Within LAK, WNbGe2Si2 [Cmmm] is found to have a calculated energy band gap of 0.00 eV. Within rev-vdW-DF2, C2HgN2Te2 [C2/m] is found to have a formation energy per atom of 0.50 eV per atom.